DFT results

According to r2SCAN meta-GGA, Ru2NbAl (Fm-3m) has a unit cell volume of 233.1 Å³, a number of formula units Z of 4 and a volume per atom of 14.57 Å³.

According to rVV10, Hf<sub>2</sub>NbSe<sub>2</sub>Te<sub>4</sub> (P3m1, #156) has a unit cell volume of 260.5 Å³ and a number of formula units Z of 1.